Simulation summary

Calculations on Rb2HgSnTe4 [I-42m] with HSEsol yield a calculated VBM–CBM gap of 1.27 eV.
Calculations on Cu₂ZnSiTe₄ [Aem2] with PBE0 yield a threshold energy for strong absorption (10 per micrometer) of 2.510 eV, an optical reflectivity at a wavelength of 589 nm of 30.62 %, a refractive index n (λ = 589 nm) of 3.476, a k (589 nm) of 0.085, a refractive index n (λ = 193 nm) of 2.666 and a k (193 nm) of 2.075.
With HSE06 with spin–orbit coupling, we obtain for electrons in CdZn2Se3 [Cc] a 300 K Seebeck coefficient when doped to 1e+18 carriers per cubic centimeter of -233 uV/K, a 300 K Seebeck coefficient when doped to 1e+19 carriers per cubic centimeter of -81 uV/K and a 300 K Seebeck coefficient when doped to 1e+20 carriers per cubic centimeter of -22 uV/K.
Calculations on SrZnF₄ [P2₁/c] with r2SCAN yield an average partial charge on strontium by Bader partitioning of 1.73 e, an average partial charge on zinc by Bader partitioning of 1.51 e and an average partial charge on fluorine by Bader partitioning of -0.81 e.